First-principles data

PBEsol run on CoPbGe (cobalt lead germanide) (space group F-43m), wavelength: 555, thickness: 200 finished: least plasma energy over polarisations = 5.27 eV, ratio of the second-greatest to the greatest of the three principal plasma energies = 1, reflectance at 555 nm = 46 %, plasmonic quality −ε1/ε2 at 555 nm = 0.00, lightness L* = 75.5, redness a* = 5
r2SCAN run on MnPtGe (manganese platinum germanide) (space group Pnma), wavelength: 633, thickness: 10 finished: least plasma energy over polarisations = 2.32 eV, ratio of the second-greatest to the greatest of the three principal plasma energies = 0.82, reflectance at 633 nm = 54 %, plasmonic quality −ε1/ε2 at 633 nm = 0.00, lightness L* = 78, redness a* = 0.00
r2SCAN+rVV10 run on CsBaBi2O6 (space group Fm-3m) finished: least plasma energy over polarisations = 3.86 eV, ratio of the second-greatest to the greatest of the three principal plasma energies = 1, share of sunlight that a flat surface absorbs = 62 %, transmittance of daylight through a film 200 nm thick = 13 %, plasmonic quality −ε1/ε2 at 555 nm = 0.00, reflectance at 555 nm = 9 %
r2SCAN run on RbTe2 (rubidium telluride) (space group I4/mmm) finished: least plasma energy over polarisations = 0.27 eV, ratio of the second-greatest to the greatest of the three principal plasma energies = 1, share of sunlight that a flat surface absorbs = 32 %, transmittance of daylight through a film 10 nm thick = 82 %, plasmonic quality −ε1/ε2 at 633 nm = 11.12, reflectance at 633 nm = 68 %